AgCuCdSiTe4 (I-4), face: (0 0 1); a search for surface states (r2SCAN+rVV10); theoretical part of the energy gap Eg taken up by surface states 0.00 eV; theoretical in-gap extent of occupied surface states above the bulk VBM 0.00 eV; theoretical extent of unoccupied surface states into the band gap 0.00 eV
Cu2Ga2W3MoO16 (Pc); a search for surface states (r2SCAN); theoretical part of the energy gap Eg taken up by surface states 0.01 eV; theoretical in-gap extent of occupied surface states above the bulk VBM 0.01 eV; theoretical extent of unoccupied surface states into the band gap 0.00 eV